Calculated properties

crystal & functional & spin moment of Ni [μB] & spin moment of V [μB] \\
\hline
L21 Ni$_2$VGa & LAK & 0.00 & 0.00 \\